Computed values

| crystal | space group | system | method | remark | result |
|---|---|---|---|---|---|
| monoclinic ZrTiS$_{2}$Se$_{2}$ | #10 | free-standing 2D crystal, 2L | r²SCAN+D3(BJ) | - | surface electron affinity 5.70 eV |
| triclinic C$_{24}$H$_{24}$Cl$_{6}$Cu$_{2}$N$_{4}$O$_{8}$(001) surface | #2 | outermost layer H (out of CuO$_{2}$H$_{3}$), subsurface C, N, H (out of CH), C (out of CCl), N, CH, C, C, C (out of CCl) and H, from the bulk band edges | hybrid DFT (HSE06) | - | surface electron affinity 3.07 eV |
| monoclinic Ba$_{4}$GeBr$_{4}$(110) surface | #12 | 13.5 Å slab | rev-vdW-DF2 | - | surface electron affinity 2.61 eV |
| Cd4BeTe5 | I-4 | (210) surface, ending in Te over Cd4BeTe3, from the bulk band edges | hybrid DFT (HSE06) | - | surface electron affinity 3.75 eV |
| (1 0 2)-oriented Ba₂TmCu₃O₆ surface | P4/mmm, #123 | O termination above Cu (out of CuO), O and Ba, from the bulk band edges | DFT (r2SCAN) | 4f levels left out | surface electron affinity 3.83 eV |
| monoclinic Sr$_{2}$VN$_{3}$(001) surface | #15 | 18.3 Å slab | r²SCAN+rVV10 | - | surface electron affinity 2.19 eV |
| K3NbS4 | Pnma | (001) surface, ending in KS over 2 S, Nb and 2 K, from the bulk band edges | hybrid DFT (HSE06) | - | surface electron affinity 3.15 eV |
| GdAlO3 | R-3c | (11-20) surface, ending in 2 O over O, from the bulk band edges | DFT (r2SCAN) | - | surface electron affinity 2.51 eV |
| Pt$_{3}$S$_{2}$Te$_{4}$ | - | free-standing 2D crystal | DFT (LDA) | - | electron affinity 4.54 eV |
| trigonal calcium magnesium nitride(10$\bar{1}$1) surface | #164 | outermost layer Mg, subsurface N, from the bulk band edges | hybrid DFT (HSE06) | - | surface electron affinity 0.24 eV |
| monoclinic Be$_{2}$Sn$_{2}$AsP$_{3}$(11$\bar{1}$) surface | #5 | outermost layer As, subsurface BeSn, from the bulk band edges | DFT (r2SCAN) | - | surface electron affinity 4.09 eV |
| orthorhombic Ba$_{2}$Ge(100) surface | #62 | outermost layer Ba, subsurface Ba, from the bulk band edges | DFT (r2SCAN) | - | surface electron affinity 1.71 eV |
| WMoS$_{3}$Se | - | free-standing 2D crystal, uniaxial strain of +2% in the sheet plane, transverse to the shortest primitive vector, no Poisson relaxation | hybrid DFT (HSE06) | doubtful | electron affinity 4.30 eV |
| Mn2SnS4 | Cmmm | (201) surface, ending in Mn2SnS4 over Mn2SnS4, from the bulk band edges | hybrid DFT (HSE06) | - | surface electron affinity 4.66 eV |
| monoclinic AgAlSeS(010) surface | #9 | outermost layer AgSe, subsurface Al, from the bulk band edges | DFT (r2SCAN) | - | surface electron affinity 4.01 eV |
| cubic thallium astatide(001) surface | #225 | 10.5 Å slab | HLE17 | - | surface electron affinity 3.35 eV |